{"compound": "trigonal S1 Te3 Ti2", "space_group": "P3m1, No. 156", "method": "rev-vdW-DF2", "unit cell volume (6 atoms) [Å³]": 151.2}
{"compound": "trigonal Pd2 Se3 Tl1", "space_group": "P-3m1, No. 164", "method": "PBEsol", "unit cell volume (12 atoms) [Å³]": 262.2}
{"compound": "NiPtGeSi", "space_group": "Pm", "method": "PET-OMat-S (machine-learned potential)", "unit cell volume [Å³]": 117.2, "number of atoms in the cell": 8}
{"compound": "PbSi3", "space_group": "C2/m", "method": "HSE06", "unit cell volume [Å³]": 386.8, "number of atoms in the cell": 16, "volume per atom [Å³]": 24.18}